Simulation summary

We ran DFT-r2SCAN on Fr2AmF8 (I4/mmm) and found that its local magnetic moment on Am is 3.21 Bohr magnetons and its local magnetic moment on F is -0.07 Bohr magnetons.
We ran r2SCAN+rVV10 on monoclinic Y3ZnTe (C2/m, No. 12) and found that its electron occupation of the 5p subshell per tellurium atom is 4.5 and its band center ε_5p − EF of occupied Te states is -4.31 eV.
When tetragonal Y6ScIn (P4/mmm, No. 123) is calculated with DFT-r2SCAN (remark: metallic, and in good metals electrons carry most of the heat), the Pugh's ratio B/G is 1.72, the longitudinal speed of sound is 4.14 km s⁻¹, the speed of sound (transverse waves) is 2.37 km s⁻¹, the average speed of sound is 2.63 km s⁻¹, the Debye temperature (ΘD) is 252 K and the amorphous limit of the lattice thermal conductivity is 0.51 W/(m K).
We ran DFT-HSE06 on stibiocolumbite (NbSbO4) and found that its theoretical band gap is 3.7 eV. Experiment gives it a band gap of 3.12 eV (powder).